Computed values

| compound | space group | method | 4d-projected local density of states at the Fermi level per eV per zirconium atom | 5d-projected local density of states at the Fermi level per eV per iridium atom | 3p-projected local density of states at the Fermi level per eV per sulfur atom |
|---|---|---|---|---|---|
| IrSZr₃ | No. 63 | r2SCAN meta-GGA | 0.47 | 0.28 | 0.048 |